Calculations on antiperovskite Sr<sub>3</sub>BiN with r2SCAN+rVV10 yield a volume of the conventional unit cell of 140.7 Å³, a number of atoms in the cell of 5 and a volume per atom of 28.14 Å³.

With rVV10, we obtain for carbon dioxide-V a volume of the conventional unit cell of 93.27 Å³ and a number of atoms in the cell of 12.

With PET-OMAD-S (machine-learned potential), we obtain for Ta<sub>3</sub>In (space group No. 223) a volume of the conventional unit cell (8 atoms) of 145.1 Å³ and a volume per atom of 18.13 Å³.

With GGA-PBEsol, we obtain for BaGeSi (space group No. 160) a volume of the conventional unit cell (hexagonal axes, 9 atoms) of 251.7 Å³ and a volume per atom of 27.96 Å³.

With PET-OMat-S (machine-learned potential), we obtain for ordered ZrW<sub>0.5</sub>Mo<sub>0.5</sub> (space group No. 99) a volume of the conventional unit cell (4 atoms) of 76.63 Å³.

Calculations on α-LiNH2 (space group I-4) with r2SCAN+rVV10 yield a volume of the conventional unit cell of 245.4 Å³, a number of formula units Z of 8 and a volume per atom of 7.670 Å³.

With MACE-MPA-0 (machine-learned potential), we obtain for CdZnHg<sub>2</sub>STe<sub>3</sub> (space group No. 38) a volume of the conventional unit cell (16 atoms) of 518.5 Å³.

Calculations on KNaZn<sub>2</sub>Bi<sub>2</sub> (space group No. 99) with PET-MAD-S 1.6 (machine-learned potential) yield a volume of the conventional unit cell of 173.7 Å³ and a number of atoms in the cell of 6.

Calculations on ordered CuGa<sub>0.5</sub>In<sub>1.5</sub> (space group No. 115) with r2SCAN+rVV10 yield a volume of the conventional unit cell of 116.0 Å³, a number of atoms in the cell of 6 and a volume per atom of 19.34 Å³.

With GGA-PBE, we obtain for ordered Zr<sub>0.75</sub>Ti<sub>0.25</sub>O<sub>2</sub> (space group No. 38) a volume of the conventional unit cell of 268.1 Å³ and a number of atoms in the cell of 24.

With MACE-MPA-0 (machine-learned potential), we obtain for SiO2 (space group C2/c) a volume of the conventional unit cell of 378.6 Å³ and a number of formula units Z of 8.

With r2SCAN+U, we obtain for Zn2Ti2O5 (space group C2/m) a volume of the conventional unit cell of 1724 Å³, a number of atoms in the cell of 144 and a volume per atom of 11.97 Å³.

Calculations on K<sub>3</sub>Ag<sub>3</sub>As<sub>2</sub> (space group No. 166) with HSE06 hybrid DFT (remark: doubtful: two programs disagree under PBEsol) yield a volume of the conventional unit cell (hexagonal axes) of 684.3 Å³ and a number of atoms in the cell of 24.

Calculations on RbAuSe2 (space group P4/mbm) with r2SCAN+rVV10 yield a volume of the conventional unit cell of 230.8 Å³ and a number of atoms in the cell of 8.

Calculations on cubic tin(IV) oxide (space group No. 205) with RPBE yield a volume of the conventional unit cell (Z = 4) of 140.2 Å³.

Calculations on AgBiTe<sub>2</sub> (silver bismuth ditelluride) (space group No. 160) with optPBE-vdW yield a volume of the conventional unit cell (hexagonal axes, Z = 3) of 468.8 Å³.

Calculations on LiO (dilithium peroxide) (space group No. 12) with r2SCAN meta-GGA yield a volume of the conventional unit cell (8 atoms) of 69.90 Å³ and a volume per atom of 8.738 Å³.

Calculations on HfV<sub>3</sub>C<sub>4</sub> (space group No. 221) with r2SCAN-L yield a volume of the conventional unit cell (Z = 1) of 79.66 Å³.

Calculations on ZrWO4 (space group I41/amd) with r2SCAN+rVV10 yield a volume of the conventional unit cell of 250.8 Å³ and a number of formula units Z of 4.

Calculations on MnFe2Pt8 (space group C2/m) with MACE-MPA-0 (machine-learned potential) yield a volume of the conventional unit cell (Z = 2) of 329.5 Å³ and a volume per atom of 14.98 Å³.

Calculations on BaAl<sub>2</sub>SnO<sub>6</sub> (space group No. 148) with HSE06 hybrid DFT yield a volume of the conventional unit cell (hexagonal axes) of 424.3 Å³ and a number of formula units Z of 3.

Calculations on V<sub>2</sub>W (space group No. 12) with HSE06 hybrid DFT yield a volume of the conventional unit cell (Z = 4) of 167.6 Å³.

With PET-OMat-S (machine-learned potential), we obtain for U<sub>2</sub>Ir<sub>2</sub>Sn (space group No. 127) a volume of the conventional unit cell (Z = 2) of 209.0 Å³.

Calculations on HfSnTe2 (space group P4mm) with r2SCAN+rVV10 yield a volume of the conventional unit cell of 105.2 Å³, a number of atoms in the cell of 4 and a volume per atom of 26.29 Å³.